[r2SCAN+rVV10] AlGa₄LiTe₈ [P4̄2m]: electrons per atom (filled shells, Te 5p) = 4.3, band centre from the valence band top (filled shells, Te 5p) = -2.55 eV
[r²SCAN] Ga₂Sr₃Ge₂ [C2/m]: states at the Fermi level per eV per atom of its element (Sr 4d) = 0.34, states at the Fermi level per eV per atom of its element (Ga 4s) = 0.032, states at the Fermi level per eV per atom of its element (Ga 4p) = 0.34, states at the Fermi level per eV per atom of its element (Ge 4s) = 0.022, states at the Fermi level per eV per atom of its element (Ge 4p) = 0.34